r²SCAN predicts that InNbCo2 [Fm-3m] (remark: metallic, and in good metals electrons carry most of the heat) has a B/G ratio of 1.96, a longitudinal wave speed cL of 5.72 km/s, a shear wave velocity of 3.15 km/s, an average elastic wave velocity vm of 3.51 km/s, a θD of 429 K and a minimum phonon thermal conductivity of 1.1 W m⁻¹ K⁻¹. r²SCAN predicts that WGd2O6 [P2_12_12_1] has a B/G ratio of 2.32, a longitudinal wave speed cL of 5.24 km/s, a shear wave velocity of 2.74 km/s, an average elastic wave velocity vm of 3.07 km/s, a θD of 384 K and a minimum phonon thermal conductivity of 1.1 W m⁻¹ K⁻¹. r²SCAN+rVV10 gives SnAgGe2Te4 [P2/m] (remark: metallic, and in good metals electrons carry most of the heat) a B/G ratio of 2.28, a longitudinal wave speed cL of 3.62 km/s, a shear wave velocity of 1.90 km/s, an average elastic wave velocity vm of 2.13 km/s, a θD of 212 K and a minimum phonon thermal conductivity of 0.46 W m⁻¹ K⁻¹. r²SCAN gives LiInSiO4 [Pnma] a B/G ratio of 1.76, a longitudinal wave speed cL of 6.55 km/s, a shear wave velocity of 3.72 km/s, an average elastic wave velocity vm of 4.14 km/s, a θD of 554 K and a minimum phonon thermal conductivity of 1.6 W m⁻¹ K⁻¹. r²SCAN gives Al2IrCo2FeTi2 [P-4m2] (remark: metallic, and in good metals electrons carry most of the heat) a B/G ratio of 1.70, a longitudinal wave speed cL of 6.27 km/s, a shear wave velocity of 3.60 km/s, an average elastic wave velocity vm of 4.00 km/s, a θD of 509 K and a minimum phonon thermal conductivity of 1.4 W m⁻¹ K⁻¹. r²SCAN gives Sr6ScGa(BO3)6 [R-3] a B/G ratio of 1.85, a longitudinal wave speed cL of 6.21 km/s, a shear wave velocity of 3.48 km/s, an average elastic wave velocity vm of 3.87 km/s, a θD of 505 K and a minimum phonon thermal conductivity of 1.4 W m⁻¹ K⁻¹. r²SCAN predicts that Ni2HfSc [Amm2] (remark: metallic, and in good metals electrons carry most of the heat) has a B/G ratio of 3.35, a longitudinal wave speed cL of 4.55 km/s, a shear wave velocity of 2.10 km/s, an average elastic wave velocity vm of 2.37 km/s, a θD of 279 K and a minimum phonon thermal conductivity of 0.76 W m⁻¹ K⁻¹. r²SCAN predicts that Ba3HoRu2O9 [P63/mmc] has a B/G ratio of 2.28, a longitudinal wave speed cL of 5.48 km/s, a shear wave velocity of 2.88 km/s, an average elastic wave velocity vm of 3.22 km/s, a θD of 393 K and a minimum phonon thermal conductivity of 1.1 W m⁻¹ K⁻¹. r²SCAN+rVV10 predicts that BiCu3O2(SeO3)2Cl [Pmmn] has a B/G ratio of 2.37, a longitudinal wave speed cL of 4.32 km/s, a shear wave velocity of 2.25 km/s, an average elastic wave velocity vm of 2.51 km/s, a θD of 307 K and a minimum phonon thermal conductivity of 0.82 W m⁻¹ K⁻¹. r²SCAN gives CoNbB3 [Cmcm] (remark: metallic, and in good metals electrons carry most of the heat) a B/G ratio of 1.43, a longitudinal wave speed cL of 9.07 km/s, a shear wave velocity of 5.45 km/s, an average elastic wave velocity vm of 6.03 km/s, a θD of 874 K and a minimum phonon thermal conductivity of 2.6 W m⁻¹ K⁻¹. r²SCAN gives IrTi4N2 [Cmcm] (remark: metallic, and in good metals electrons carry most of the heat) a B/G ratio of 1.75, a longitudinal wave speed cL of 7.20 km/s, a shear wave velocity of 4.10 km/s, an average elastic wave velocity vm of 4.56 km/s, a θD of 587 K and a minimum phonon thermal conductivity of 1.6 W m⁻¹ K⁻¹. r²SCAN gives Cu4PtPd3 [P4/mmm] (remark: metallic, and in good metals electrons carry most of the heat) a B/G ratio of 4.45, a longitudinal wave speed cL of 4.44 km/s, a shear wave velocity of 1.85 km/s, an average elastic wave velocity vm of 2.09 km/s, a θD of 263 K and a minimum phonon thermal conductivity of 0.81 W m⁻¹ K⁻¹. r²SCAN+rVV10 predicts that C10H10Br2Cu2N2 [P-1] has a B/G ratio of 3.02, a longitudinal wave speed cL of 3.13 km/s, a shear wave velocity of 1.50 km/s, an average elastic wave velocity vm of 1.69 km/s, a θD of 229 K and a minimum phonon thermal conductivity of 0.71 W m⁻¹ K⁻¹. r²SCAN gives Nb2La2N5 [C2/m] (remark: metallic, and in good metals electrons carry most of the heat) a B/G ratio of 1.83, a longitudinal wave speed cL of 5.99 km/s, a shear wave velocity of 3.37 km/s, an average elastic wave velocity vm of 3.75 km/s, a θD of 456 K and a minimum phonon thermal conductivity of 1.2 W m⁻¹ K⁻¹. r²SCAN gives CuY2Ge [Amm2] (remark: metallic, and in good metals electrons carry most of the heat) a B/G ratio of 1.56, a longitudinal wave speed cL of 5.00 km/s, a shear wave velocity of 2.94 km/s, an average elastic wave velocity vm of 3.26 km/s, a θD of 343 K and a minimum phonon thermal conductivity of 0.76 W m⁻¹ K⁻¹. r²SCAN predicts that CrAlGa2S6 [C2/c] has a B/G ratio of 1.80, a longitudinal wave speed cL of 6.39 km/s, a shear wave velocity of 3.61 km/s, an average elastic wave velocity vm of 4.02 km/s, a θD of 449 K and a minimum phonon thermal conductivity of 1.1 W m⁻¹ K⁻¹. r²SCAN gives Ir2CoMo [Amm2] (remark: metallic, and in good metals electrons carry most of the heat) a B/G ratio of 1.90, a longitudinal wave speed cL of 5.64 km/s, a shear wave velocity of 3.14 km/s, an average elastic wave velocity vm of 3.49 km/s, a θD of 435 K and a minimum phonon thermal conductivity of 1.2 W m⁻¹ K⁻¹. r²SCAN+rVV10 gives CdMg2SeS2 [Cmc2_1] a B/G ratio of 3.27, a longitudinal wave speed cL of 4.86 km/s, a shear wave velocity of 2.27 km/s, an average elastic wave velocity vm of 2.55 km/s, a θD of 262 K and a minimum phonon thermal conductivity of 0.62 W m⁻¹ K⁻¹. r²SCAN gives NdMgNi4H7 [F-43m] a B/G ratio of 3.42, a longitudinal wave speed cL of 5.14 km/s, a shear wave velocity of 2.36 km/s, an average elastic wave velocity vm of 2.66 km/s, a θD of 387 K and a minimum phonon thermal conductivity of 1.3 W m⁻¹ K⁻¹. r²SCAN predicts that AlPt4Sc5 [P4/mmm] (remark: metallic, and in good metals electrons carry most of the heat) has a B/G ratio of 2.88, a longitudinal wave speed cL of 4.40 km/s, a shear wave velocity of 2.15 km/s, an average elastic wave velocity vm of 2.41 km/s, a θD of 274 K and a minimum phonon thermal conductivity of 0.70 W m⁻¹ K⁻¹. r²SCAN+U predicts that Mn9Zn2O13 [P-1] has a B/G ratio of 2.95, a longitudinal wave speed cL of 5.87 km/s, a shear wave velocity of 2.84 km/s, an average elastic wave velocity vm of 3.19 km/s, a θD of 420 K and a minimum phonon thermal conductivity of 1.3 W m⁻¹ K⁻¹. r²SCAN predicts that Ca4MgIn3 [R-3m] (remark: metallic, and in good metals electrons carry most of the heat) has a B/G ratio of 1.58, a longitudinal wave speed cL of 4.12 km/s, a shear wave velocity of 2.41 km/s, an average elastic wave velocity vm of 2.68 km/s, a θD of 260 K and a minimum phonon thermal conductivity of 0.53 W m⁻¹ K⁻¹. r²SCAN+rVV10 gives SnGe2Se6 [C2/c] a B/G ratio of 1.66, a longitudinal wave speed cL of 2.92 km/s, a shear wave velocity of 1.69 km/s, an average elastic wave velocity vm of 1.87 km/s, a θD of 184 K and a minimum phonon thermal conductivity of 0.38 W m⁻¹ K⁻¹. r²SCAN+rVV10 predicts that YRbTe2 [P6_3/mmc] has a B/G ratio of 1.67, a longitudinal wave speed cL of 3.42 km/s, a shear wave velocity of 1.97 km/s, an average elastic wave velocity vm of 2.19 km/s, a θD of 196 K and a minimum phonon thermal conductivity of 0.37 W m⁻¹ K⁻¹.